Simulation summary

formula & symmetry & case & theory & remark & total magnetic moment per atom [μ_B/atom] \\
\hline
chromium(IV) fluoride (CrF4) & C2/c & - & r2SCAN+U+rVV10 & - & 0.00 \\
Li7SbO6 & R3 & - & r2SCANh & - & 0.00 \\
La3ScO & Pm-3m & - & r2SCAN+rVV10 & - & 0.00 \\
FeVO4·H2O & P-1 & - & r2SCAN+U & - & 0.00 \\
MnP2O7 & P6_3/m & - & r2SCAN+U & - & 0.30 \\
W2Ni3B & P6_3/mmc & - & r2SCAN & the magnetic order is undecided & 0.25 \\
Nb6VFe & I4/mmm & - & r2SCAN & - & 0.00 \\
CoNb3S6 & P6_322 & - & r2SCAN & - & 0.00 \\
MnAu8Cu2 & C2/m & +0.75% biaxial strain in the (100) plane & HSEsol & - & 0.40 \\
Na2MoBr6 & R-3 & - & HSE12s & - & 0.22 \\
Ba3Sr6Ca & P21/m & - & r2SCAN & - & 0.02 \\
Mg8Te7S & P-43m & - & r2SCAN+rVV10 & - & 0.00 \\
LiSc2O2N & P-3m1 & - & r2SCAN+rVV10 & - & 0.00 \\
MoOs3 & Pm-3m & - & r2SCAN & - & 0.00 \\
LaYZnGaGeAsO2 & R3m & - & r2SCAN+rVV10 & - & 0.00 \\
PaNpO4 & R-3m & - & r2SCAN+U & - & 0.00 \\
Ca3BN3 & P4/mmm & - & HSE06 & - & 0.00 \\
VGe & Cmcm & - & r2SCAN & - & 0.00 \\
ZnPdScF7 & P21/c & - & r2SCAN & - & 0.00 \\
YMn2GeSi & I4mm & - & rMS-RPBEl & - & 0.85 \\
La4CrGa12 & Im-3m & - & r2SCAN & - & 0.00 \\
beryllium orthophosphate (Be3(PO4)2) & C2/c & - & HSE06 & - & 0.00 \\
CsRbFeF6 & I-4m2 & - & r2SCAN+U & - & 0.44 \\
KMoN2 & I-42d & - & r2SCAN & - & 0.00 \\
Rb3NaMn2Cl8 & P-3m1 & - & r2SCAN+U+rVV10 & - & 0.00 \\
InGaS & P31m & - & r2SCAN+rVV10 & - & 0.00 \\
MnPt8 & I4/mmm & - & r2SCAN & - & 0.58 \\
Ba3MgMo2O9 & C2 & - & r2SCAN+U & - & 0.00 \\
Sr2NiPt4Si3 & P-4m2 & - & r2SCAN & - & 0.00 \\
SrFe2O4 & Pca2_1 & - & r2SCAN & - & 0.00 \\
Zr6CoPd & I4/mmm & - & r2SCAN & - & 0.10 \\
NiZr2S4 & C2/m & - & r2SCAN & - & 0.00 \\